Simulation summary

formula; symmetry; system; functional; result
orthorhombic AlGa2NAs2; Imm2; +2.25% strain along [100], no Poisson relaxation; DFT-PBEsol; "total energy per atom referenced to zero strain 5.108 meV/atom; uniaxial stress (tension positive) 3.998 GPa"
rhombohedral CdAl4As4S; R3m; +1% (10-10) biaxial strain; SevenNet-l3i5 (machine-learned potential); "total energy per atom referenced to zero strain 1.633 meV/atom; mean in-plane normal stress in the tension-positive convention 1.086 GPa"
KNaTiF6; P312; +3% biaxial strain in the (10-10) plane, other dimensions held; DFT (LDA); "total energy per atom referenced to zero strain 5.053 meV/atom; mean in-plane normal stress in the tension-positive convention 1.675 GPa"
Cu2CdSnTe4; I-42m; +3% uniaxial strain along [100], other dimensions held; MACE-MPA-0 (machine-learned potential); "total energy per atom referenced to zero strain 4.701 meV/atom; uniaxial stress (tension positive) 1.586 GPa"
monoclinic ZrTi2VC4; C2/m; -1.2% (001) biaxial strain; GFN1-xTB (tight binding); "total energy per atom referenced to zero strain 4.233 meV/atom; mean in-plane normal stress in the tension-positive convention -6.247 GPa"
NaAuO2; Cmcm; +1% uniaxial strain along [010]; DFT-PBEsol; "total energy per atom referenced to zero strain 0.412 meV/atom; uniaxial stress (tension positive) 0.972 GPa"
hexagonal ZnPo; P63mc; +1% (0001) biaxial strain; SG4; "total energy per atom referenced to zero strain 1.378 meV/atom; mean in-plane normal stress in the tension-positive convention 0.789 GPa"
kyanite (Al2SiO5); P-1; +3% strain along [010], no Poisson relaxation; PET-OMat-S (machine-learned potential); "total energy per atom referenced to zero strain 8.760 meV/atom; uniaxial stress (tension positive) 9.583 GPa"